Q: What does HSE06 give for LaIrPd (Imma)?
A: The cell volume is 230.3 Å³, the number of formula units Z is 4 and the volume per atom is 19.20 Å³.